Simulation summary

Formula & Symmetry & Case & Functional & Remark & Result & measured \\
\hline
ordered CaGa0.5Al1.5 & R-3m & - & DFT (r2SCAN) & - & resistivity times mean free path along worst axis 11.8 ×10⁻¹⁶ Ω m² & - \\
largely disordered LuRh on amorphous HfSiO4 & - & - & r²SCAN with HSE06 band edges & a learned potential made the glass; doubtful & hole barrier 4.905 eV & - \\
Na4Sc3NpSe8 & R-3m & - & DFT (r2SCAN) & - & largest spin moment within a sphere 3.66 μB & - \\
LiTiO2 & Fddd & - & hybrid DFT (HSE06) & - & sizes of the largest moments within atomic spheres (Ti) 0.65 μB & - \\
RuNiAl(001) surface & Cmcm & slab thickness = 3.8 Å & MACE-MPA-0 (machine-learned potential) & - & surface energy 1.9 J/m2 & - \\
HgCd2SeS2 & Cmc2_1 & antisite Se on the S sublattice, defect formation energy minimized over growth conditions & r²SCAN+rVV10 with HSE06 band edges & - & formation energy with Fermi level at valence band top (charge +2) 0.63 eV; formation energy with Fermi level at valence band top (charge 0) 0.03 eV & - \\
Be2PN3(010) surface & Cc & - & DFT (r2SCAN) & - & surface energy 2.4 J/m2 & - \\
Y2PI2 & P-3m1 & - & r²SCAN+rVV10 & - & mean Bader charge (Y) 1.78 e; mean Bader charge (P) -2.11 e; mean Bader charge (I) -0.72 e & - \\
Hf2Zn & I4/mmm & - & DFT (r2SCAN) & - & resistivity from phonons at 300 K (in the basal plane) 27.15 μΩ cm; resistivity from phonons at 300 K (along c) 49.76 μΩ cm; electron-phonon coupling constant λ 0.483; electrons' mean free path at 300 K 4.392 nm & - \\
BaCa5Au6 & P2/m & - & DFT (r2SCAN) & - & states at the Fermi level 0.62 per eV per atom & - \\
ordered In0.5Ga0.5P & P3m1 & uniaxial strain ε = -0.75% along [1-100] & DSH & - & theoretical band gap 1.5 eV & unstrained In0.5Ga0.5P (alloy, F-43m): band gap = 1.9 eV (298 K, direct, random alloy (disordered Ga/In)) \\
TiW3 & P4/mmm & - & DFT (r2SCAN) & - & resistivity at 300 K (a) 9.4 μΩ cm; resistivity at 300 K (c) 9.8 μΩ cm & - \\